Computed values

Calculations on a (110) slab of yttrium nickel boride YNiB4 (space group I4/mmm) (terminated by half a plane of B, with Ni beneath) with r2SCAN yield an electron work function of 4.8 eV.
With r²SCAN+D3(BJ)-ATM, we obtain for LiTiIrSn (space group F-43m) a volume per atom of 15 Å³/atom.
With HSE06, we obtain for interstitial hydrogen in SrMoO4 (strontium molybdate(VI)) (space group P21/c) a charge-state transition level (+/0) referenced to the VBM of 4.26 eV, a charge-state transition level (+/0) under the CBM of 1.48 eV, a charge-state transition level (0/-) referenced to the VBM of 4.96 eV and a charge-state transition level (0/-) under the CBM of 0.78 eV.
With r2SCAN, we obtain for Cs2Pu2F7 (space group Cmmm) an E_f of -3.6 eV/atom.
Calculations on the Ba-Rh-In compound BaRhIn (space group Pnma) with r2SCAN yield an average Bader volume per Ba atom of 26.2 Å^3, an average Bader volume per Rh atom of 27.1 Å^3 and an average Bader volume per In atom of 24.1 Å^3.
Calculations on ZnSnSbP (space group I212121) with r²SCAN+rVV10 yield a stiffness coefficient c44 of 41.5 GPa, a stiffness coefficient c55 of 40.6 GPa and a stiffness coefficient c66 of 45.5 GPa.
Calculations on the indium gallium arsenide InGa3As4 (space group P-43m) (evaluated at temperature T = 600 K) with r²SCAN+rVV10 yield an upper cut-off frequency enclosing 50% of the integrated spectral thermal conductivity κ(ω) of 46 1/cm and an upper cut-off frequency enclosing 90% of the integrated spectral thermal conductivity κ(ω) of 119 1/cm.
With r2SCAN, we obtain for the titanium vanadium iron boride Ti2VFe5B2 (space group P4/mbm) a total magnetic moment per atom of 0.1 μB per atom.
With r2SCAN, we obtain for Hf2PS (space group R3m) a colour parameter L* of 83, a CIE 1976 a* coordinate of -4, a CIELAB b* of 17 and a C*_ab of 18.
With r2SCAN, we obtain for the Mn-Ni-Ru-Sn compound MnNiRuSn (space group F-43m) a shortest Mn–Ni bond length of 2.66 Å, a shortest Ni–Sn bond length of 2.66 Å and a shortest Ru–Sn bond length of 2.66 Å.
With r²SCAN with HSE06 band edges, we obtain for selenium-site nitrogen in zinc beryllium selenide ZnBeSe2 (space group I-42d) (at the allowed chemical potentials that minimize its formation energy) a formation energy ΔE_f with the Fermi level at the center of the bandgap of 1.53 eV.
Calculations on Cu2HgBrCl2I (space group P1) (+1.6% (001) biaxial strain, out-of-plane dimension fixed) with r2SCAN (remark: without LO-TO splitting) yield an ω_max(Γ) of 235 1/cm.